Calculated properties

Calculations on C$_{9}$H$_{9}$NO$_{4}$ (P$\bar{1}$) with r2SCAN+rVV10 yield a K/G of 2.29, a longitudinal sound velocity v$_{L}$ of 3.57 km s⁻¹, a speed of sound (transverse waves) of 1.88 km s⁻¹, a Debye-averaged speed of sound of 2.10 km s⁻¹, a T$_{D}$ of 299 K and a minimum lattice contribution to the thermal conductivity of 0.94 W/m·K.